Calculated properties

Compound & Space group & Method & Cell volume (16 atoms) [Å³] \\
\hline
K$_{2}$O$_{4}$PTl & I-42m, tetragonal & r²SCAN & 283.9 \\